Simulation summary

With r2SCAN, we obtain for a N$_{\mathrm{C}}$-V$_{\mathrm{C}}$ pair in 3C-silicon carbide a binding energy (positive if they attract) (N_C(+1) + v_C(+2) → N_C–v_C(+3)) of -0.88 eV, a binding energy (positive if they attract) (N_C(+1) + v_C(+1) → N_C–v_C(+2)) of -0.35 eV and a binding energy (positive if they attract) (N_C(+1) + v_C(0) → N_C–v_C(+1)) of 0.14 eV. With HSE06, we obtain for a Be$_{\mathrm{Al}}$-Ca$_{\mathrm{Al}}$ pair in wurtzite aluminum nitride (remark: the host may rearrange around Be_Al–Ca_Al(+2)) a binding energy (positive if they attract) (Be_Al(0) + Ca_Al(+1) + h⁺ → Be_Al–Ca_Al(+2)) of 1.01 eV. Calculations on a Nb$_{\mathrm{Hf}}$-Sc$_{\mathrm{Hf}}$ pair in monoclinic hafnia [P2$_1$/c] with HSE06 (remark: the host may rearrange around Sc_Hf(+1)) yield a binding energy (positive if they attract) (Fermi level at the host's own trapped hole's level) of -0.06 eV. Calculations on an As$_{\mathrm{Si}}$-N$_{\mathrm{i}}$ pair in diamond cubic silicon [Fd$\bar{3}$m] with HSE06 yield a binding energy (positive if they attract) (Fermi level at the valence band's top) of -0.18 eV, a binding energy (positive if they attract) (Fermi level at mid-gap) of 0.56 eV, a binding energy (positive if they attract) (Fermi level at the conduction band's bottom) of 0.85 eV and a binding energy (positive if they attract) (between neutral defects) of 1.13 eV. Calculations on a vacancy of In next to a vacancy of O in InGaZnO4 [P2/m] (an ordered alloy) with r2SCAN yield a binding energy (positive if they attract) (v_In(-2) + v_O(+2) → v_In–v_O(0)) of 2.24 eV and a binding energy (positive if they attract) (v_In(-3) + v_O(+2) → v_In–v_O(-1)) of 2.64 eV. Calculations on a Hf$_{\mathrm{Y}}$-H$_{\mathrm{i}}$ pair in cubic yttria with r2SCAN yield a binding energy (positive if they attract) (Hf_Y(+1) + H_i(+1) → Hf_Y–H_i(+2)) of -0.22 eV, a binding energy (positive if they attract) (Hf_Y(+1) + H_i(-1) → Hf_Y–H_i(0)) of 0.33 eV and a binding energy (positive if they attract) (Hf_Y(0) + H_i(-1) → Hf_Y–H_i(-1)) of 0.19 eV.